Computed values

RhCuCd₂Sb₂ [I4̄2d] was studied in r²SCAN+rVV10, where its cell volume V (24 atoms) equals 494.4 Å³.
Pb₁₅NiS₃₂ [I4] was studied in HSEsol, where its conventional cell volume equals 2196 Å³ and its number of atoms in the cell equals 96.
ZrTi₂N₃ [I4/mmm] was studied in DFT-LDA, where its cell volume V equals 120.7 Å³, its number of atoms in the cell equals 12 and its volume per atom equals 10.06 Å³.
Within r2SCAN meta-GGA, Y₂Tc₃Ga [P6₃/mmc] is found to have a conventional cell volume (12 atoms) of 220.4 Å³.
Y₆LuScO₂ [Fm3̄m] was studied in DFT (PBEsol), where its cell volume equals 896.3 Å³ and its number of formula units Z equals 4.
Nb₄HgAlC₂ [P6̄m2] was studied in PET-OMat-S (machine-learned potential), where its unit-cell volume (Z = 1) equals 123.6 Å³ and its volume per atom equals 15.46 Å³.
Within DFT (PBEsol), In₂Al₃N₃P₂ [R3m] is found to have a unit cell volume (hexagonal axes) of 475.4 Å³ and a number of formula units Z of 3.
Within r²SCAN+D4, H₂Cl₂O₅ [P1] is found to have a unit cell volume (9 atoms) of 123.8 Å³.
In₅NP₂As₂ [R3m] was studied in MACE-MPA-0 (machine-learned potential), where its unit-cell volume (hexagonal axes) equals 763.2 Å³ and its number of atoms in the cell equals 30.
Within r²SCAN+rVV10, GaAl3Sb4 [Pmn21] is found to have a unit cell volume of 464.2 Å³ and a number of formula units Z of 2.
Within DFT-LDA, Sr2SnRuO6 [P4/mmm] (remark: doubtful) is found to have a unit cell volume of 124.7 Å³ and a number of formula units Z of 1.
BaCaRh₆Ge₄ [P6/mmm] was studied in optB88-vdW, where its unit-cell volume (12 atoms) equals 222.0 Å³.
CaRh₃Ga₂ [P6/mmm] was studied in DFT (PBEsol), where its conventional cell volume (6 atoms) equals 101.0 Å³.
Within revTPSS, rutile tungsten dioxide [P4₂/mnm] is found to have a unit cell volume (Z = 2) of 67.34 Å³.
Within rev-vdW-DF2, AuGaCl₄ [P1̄] is found to have a unit cell volume (Z = 2) of 331.4 Å³.
Within DFT (PBE), YCrCo₈Si₄ [I4/mcm] is found to have a unit cell volume (56 atoms) of 688.8 Å³.